{"formula": "Cu2O", "sg": "Pn-3m", "case": "interstitial O", "xc": "r2SCAN with HSE06 band edges", "remark": "further charges may be stable", "unpaired electron number in the q = -1 state": 1}
{"formula": "SrO2H2", "sg": "Pnma, No. 62", "case": "missing H atom, 4c site (0.41, 0.25, 0.19)", "xc": "r2SCAN with HSE06 band edges", "unpaired electron number in the q = +1 state": 0.00, "unpaired electron number in the q = 0 state": 1, "unpaired electron number in the q = -1 state": 0.00}
{"formula": "Bi2Sr2O2S3", "sg": "C2/m, No. 12", "case": "Mn on the Bi site", "xc": "r2SCAN with HSE06 band edges", "unpaired electron number in the q = +3 state": 3}
{"formula": "Ca2Se3O8", "sg": "P-1, No. 2", "case": "Na on the Ca site, lattice site 2i, frac. coords [0.21, 0.34, 0.04]", "xc": "r2SCAN with HSE06 band edges", "unpaired electron number in the q = +1 state": 0.00, "unpaired electron number in the q = 0 state": 1, "unpaired electron number in the q = -1 state": 0.00}